compound; space group; system; method; remark; result
Al6Co2Ga3Sr; P6/mmm, hexagonal; -; r²SCAN; -; net magnetic moment μ 0.00 Bohr magnetons per atom
SZr2; P-3m1, trigonal; -; r2SCAN+rVV10; -; "energy width of the hyperbolic regime 0.00 eV; CIELAB chroma C*ab 4; L* 76; red–green coordinate a* -4; yellowness (b*) 1; smallest principal value of ħω_p 2.61 eV"
ZnHfF6; P-31c; -; PBE; -; "mass density 5.01 g cm⁻³; cohesive energy 5.02 eV per atom"
MgSb2; I4/mcm, tetragonal; -; PBEsol; -; c-axis resistivity–mean free path product 9.324 10⁻¹⁶ Ω m²
Al3BTa2Zr3; P63/mcm, hexagonal; -; a learned potential, quasi-harmonic to first order, on a structure that the potential relaxed and DFT didn't; -; "average linear thermal expansion coefficient at 300 K (machine-learning potential) 6.3 10⁻⁶/K; mean linear thermal expansion coefficient from 300 to 1000 K predicted by a machine-learning potential 6.9 10⁻⁶/K; mean Grüneisen constant at 300 K using a machine-learned force field 1.27; thermal pressure coefficient αK_T at 300 K (MLIP) 2.69 MPa/K; linear thermal expansion coefficient along the a axis at 300 K from a machine-learning potential 6.2 10⁻⁶/K; αb (300 K, MLIP) 6.2 10⁻⁶/K"
AsCaNa; Pnma, orthorhombic; -; r2SCAN+rVV10; -; net magnetic moment μ 0.00 Bohr magnetons per atom
Ca2IP; R-3m, rhombohedral; -2.4% (11-20) biaxial strain; HSE06@PBE; -; computed energy gap 2.24 eV
ordered Sn0.25Ge0.75S0.5Se0.5; Pm, monoclinic; -; LDA; -; me* 0.18 mₑ
BGaInN3; Imm2, orthorhombic; -; PBEsol; -; lowest q = 0 optical phonon frequency ν_opt (minus sign if imaginary) 101.3 1/cm
Cd3I4Br2; Pmmn; -; HSE06; -; computed Eg (direct) 3.28 eV
AlEu2NO3; I4mm, tetragonal; -; r²SCAN; -; "largest atomic magnetic moment 6.13 Bohr magnetons; magnetization 1.67 T; magnitude of the spin polarization at the Fermi level 100 %; ferromagnetic stabilization energy relative to the lowest competing magnetic order 7 meV per magnetic atom"
AlB2BiO6; C2, monoclinic; -; HSE06; without LO-TO splitting; ω_max(Γ) 1474 1/cm